DFT results

When Hf15SiO32 (P1) is calculated with r2SCAN, the volume of the unit cell is 539.0 Å³ and the number of atoms in the cell is 48.

When Ta6W5Ru (Immm) is calculated with PBEsol, the volume of the unit cell (24 atoms) is 391.9 Å³ and the volume per atom is 16.33 Å³.

When W3RuCN (C2) is calculated with HSE06, the volume of the unit cell is 144.9 Å³ and the number of atoms in the cell is 12.

When Sr2SnPbO6 (I4/m) is calculated with SevenNet-0 (machine-learned potential), the volume of the unit cell (20 atoms) is 291.8 Å³.

When AuGa2 (Fm-3m) is calculated with WC, the volume of the unit cell (Z = 4) is 226.5 Å³.

We ran r²SCAN0 on K2O2 (Cmce) and found that its volume of the unit cell is 296.0 Å³ and its number of formula units Z is 4.

We ran r2SCAN on LaCu2BS4 (Ama2) and found that its volume of the unit cell (Z = 4) is 573.4 Å³.

We ran PBEsol on Sn3PbGe4Si4 (Cm) and found that its volume of the unit cell (24 atoms) is 617.7 Å³.

We ran r2SCAN on CuZn4Al (Fmmm) and found that its volume of the unit cell is 719.0 Å³, its number of formula units Z is 8 and its volume per atom is 14.98 Å³.

When MoWNb2S4Se4 (Pmm2) is calculated with rVV10, the volume of the unit cell is 248.2 Å³, the number of formula units Z is 1 and the volume per atom is 20.68 Å³.

We ran r2SCAN on Zr2Fe3Ga4 (Fmmm) and found that its volume of the unit cell is 550.1 Å³ and its number of atoms in the cell is 36.

We ran r2SCAN on ZnGaAl (Amm2) and found that its volume of the unit cell (Z = 2) is 97.80 Å³.

When GaBAs2 (R3m) is calculated with vdW-DF-C09, the volume of the unit cell (hexagonal axes, 24 atoms) is 443.9 Å³ and the volume per atom is 18.50 Å³.

When Ga2BAs2Sb (Imm2) is calculated with WC, the volume of the unit cell is 253.2 Å³, the number of formula units Z is 2 and the volume per atom is 21.10 Å³.

We ran LDA on Sn3S3Se2Te (R3) and found that its volume of the unit cell (hexagonal axes, 27 atoms) is 651.1 Å³.

We ran PET-OMat-S (machine-learned potential) on AlIn3NP3 (Cm) and found that its volume of the unit cell (16 atoms) is 349.4 Å³.